Calculated properties

r2SCAN+D3 predicts that fluorite EuF2 has a net spin moment of 2.33 μB/atom. r²SCAN gives MgNaRbSb (P4/nmm, tetragonal) an average volume per atom of 36.4 Å³ per atom. r2SCAN+rVV10 shifted to the HSE06 gap predicts that Cs3Ca2At2Cl5 (I4/mmm) has a long-wavelength index of refraction of 1.78, a high-frequency dielectric constant of 3.16, a n(589 nm) of 1.82, a static electronic birefringence of 0.024, a Δn(589 nm) of 0.028 and an Abbe number V_d of 29. r2SCAN+SOC gives Pt2Rh9Cr (P4/mmm, tetragonal) a magnetization due to electron spin of 0.05 T.